Within r2SCAN+rVV10, t-HfO2(101) grown on InSe(0001) [P6_3/mmc] is found to have a work of separation W_sep of 0.35 J m-2, a shortest film–substrate distance of 3.09 Å and an interfacial dipole of 0.32 eV.

Fm-3m Cu(100) on Pa-3 CoS2(100) was studied in r2SCAN+rVV10, where its work of separation W_sep equals 1.60 J m-2, its shortest film–substrate distance equals 2.28 Å and its contact potential difference Φ(Cu) − Φ(CoS2) equals -0.182 eV.

Within r2SCAN+rVV10, rutile-type IrO2(100) grown on rhombohedral Bi(01-12) is found to have a work of separation W_sep of 1.75 J m-2, a shortest film–substrate distance of 2.20 Å and a contact potential difference Φ(IrO2) − Φ(Bi) of 2.15 eV.

monoclinic LaTaO4(001) grown on cubic La2Hf2O7(110) was studied in r2SCAN+rVV10, where its work of separation W_sep equals 1.39 J m-2, its shortest film–substrate distance equals 1.94 Å and its interfacial dipole equals 0.491 eV.

I4/mmm TaNi2(110) on P-3m1 SrMg2As2(0001) was studied in r2SCAN+rVV10 (remark: this method failed a lab check: work of separation), where its work of separation W_sep equals 2.34 J m-2.

CoNiSe4 in bilayer form was studied in r2SCAN+rVV10 (remark: this method failed a lab check: work of separation), where its ideal work of separation equals 0.653 J m-2.

Within r2SCAN+rVV10, cubic perovskite KMgH3(110) grown on rhombohedral B(11-20), lattice match 2 is found to have a work of separation W_sep of 2.16 J m-2, a shortest film–substrate distance of 1.20 Å and an interfacial dipole of 0.00791 eV.

Within r2SCAN+rVV10, cubic AlP(110) grown on cubic Cu3NbSe4(110) is found to have a work of separation W_sep of 0.93 J m-2, a shortest film–substrate distance of 2.21 Å and an interfacial dipole of 0.53 eV.

cubic BaSnO3(100) grown on cubic Si(110), lattice match 2 was studied in r2SCAN+rVV10, where its work of separation W_sep equals 2.68 J m-2, its shortest film–substrate distance equals 1.66 Å and its interfacial dipole equals -1.01 eV.

Within r2SCAN+rVV10, orthorhombic perovskite KNbO3(010) grown on tetragonal CuInSe2(110) is found to have a work of separation W_sep of 0.841 J m-2, a shortest film–substrate distance of 2.21 Å and an interfacial dipole of -0.767 eV.

tetragonal SnO2(100) grown on trigonal HfSe2(0001) was studied in r2SCAN+rVV10, where its work of separation W_sep equals 0.32 J m-2, its shortest film–substrate distance equals 3.09 Å and its interfacial dipole equals 0.63 eV.

Within r2SCAN+rVV10, orthorhombic CaSO4(001) grown on zircon-type ZrSiO4(100) is found to have a work of separation W_sep of 0.635 J m-2, a shortest film–substrate distance of 2.31 Å and an interfacial dipole of 0.113 eV.

Within r2SCAN+rVV10, pyrochlore-type La2Zr2O7(110) grown on half-Heusler YNiSb(110) is found to have a work of separation W_sep of 0.936 J m-2, a shortest film–substrate distance of 1.99 Å and an interfacial dipole of -1.04 eV.

cubic Ca(111) grown on fcc Cu(111) was studied in r2SCAN+rVV10, where its work of separation W_sep equals 2.32 J m-2, its shortest film–substrate distance equals 2.71 Å and its contact potential difference Φ(Ca) − Φ(Cu) equals -1.74 eV.

Within r2SCAN+rVV10, tetragonal HgCdTe2(001) [zincblende (100)] grown on trigonal MgBr2(0001) is found to have a work of separation W_sep of 0.18 J m-2, a shortest film–substrate distance of 3.48 Å and an interfacial dipole of 0.22 eV.

Within r2SCAN+rVV10, monoclinic As2S3(010) grown on cubic SrSe(100) is found to have a work of separation W_sep of 0.42 J m-2, a shortest film–substrate distance of 3.05 Å and an interfacial dipole of 0.52 eV.

Within r2SCAN+rVV10, I4/mmm Bi2O2Se(103) on P-4m2 InGaP2(100) [zincblende (110)] is found to have a work of separation W_sep of 0.73 J m-2, a shortest film–substrate distance of 1.63 Å and an interfacial dipole of -0.98 eV.

Within r2SCAN+rVV10, hexagonal Nd2O3(01-11) grown on hexagonal WSe2(0001), lattice match 2 is found to have a work of separation W_sep of 0.389 J m-2, a shortest film–substrate distance of 2.86 Å and an interfacial dipole of -0.104 eV.

Within r2SCAN+rVV10, Fm-3m Ag(111) on Pmn21 Ag3AsS4(010) (remark: this method failed a lab check: work of separation) is found to have a work of separation W_sep of 1.03 J m-2.

D88 Ti5Si3(0001) grown on rhombohedral PdCoO2(0001) was studied in r2SCAN+rVV10, where its work of separation W_sep equals 5.73 J m-2, its shortest film–substrate distance equals 2.38 Å and its contact potential difference Φ(Ti5Si3) − Φ(PdCoO2) equals -1.27 eV.

face-centered cubic Ag(111) grown on rhombohedral IrF3(0001) was studied in r2SCAN+rVV10 (remark: this method failed a lab check: work of separation), where its work of separation W_sep equals 1.56 J m-2.

Within r2SCAN+rVV10, hexagonal Nb2GaC(0001) grown on tetragonal TaO2(110) is found to have a work of separation W_sep of 3.05 J m-2, a shortest film–substrate distance of 1.97 Å and a contact potential difference Φ(Nb2GaC) − Φ(TaO2) of 0.55 eV.

Within r2SCAN+rVV10, cubic BeS(110) grown on orthorhombic antiperovskite Ca3AsN(100) is found to have a work of separation W_sep of 0.406 J m-2, a shortest film–substrate distance of 3.02 Å and an interfacial dipole of 1.20 eV.

Within r2SCAN+rVV10, orthorhombic YFeO3(001) grown on cubic AgCl(110) is found to have a work of separation W_sep of 1.20 J m-2, a shortest film–substrate distance of 2.26 Å and an interfacial dipole of -0.67 eV.